Simulation summary

Crystal & Theory & Energy per unit interface area [J m-2] \\
\hline
TaIr/3C-SiC(110) stack & DFT-r2SCAN & 1.92 \\
CaAg/3C-SiC(100) stack & DFT-r2SCAN & 1.43 \\